Simulation summary

LaPtPdIn in P-6m2, #187, Au at the Pt position, 1/8 substitution
functional: DFT (PBEsol)
substitutional energy: 0.40 eV

HfZrCS in P-6m2, #187, F at the C position, 1/8 substitution
functional: DFT (PBEsol)
substitutional energy: 0.29 eV

Ba2NiTe4O10Cl2 in P-1, #2, As at the O position (site 5 of 5), 1/20 substitution
functional: BEEF-vdW
remark: doubtful: it includes the strain energy of another functional's geometry
substitutional energy: 4.31 eV

AsOF in P21/c, #14, P at the As position, 1/8 substitution
functional: r2SCAN meta-GGA
remark: doubtful: it includes the strain energy of another functional's geometry
substitutional energy: -0.88 eV

SiGe in R3, #146, Al at the Ge position (next to 2 Ge and 2 Si), 1/16 substitution
functional: r2SCAN meta-GGA
substitutional energy: 0.14 eV

K2TaRuO6 in Fm-3m, #225, Ti at the Ta position, 1/4 substitution
functional: r2SCAN meta-GGA
remark: not the ground state; doubtful: the cells may be in different spin or electronic states, so their differences needn't come from the stated change
substitutional energy: 1.81 eV

Mg4Rh7As6 in Im-3m, #229, Zn at the Mg position, 1/8 substitution
functional: DFT (PBEsol)
substitutional energy: 1.19 eV

InAl3P3As in Pmm2, #25, Ge at the P position (site 3 of 3), 1/12 substitution
functional: LAK
remark: doubtful: it includes the strain energy of another functional's geometry
substitutional energy: 2.74 eV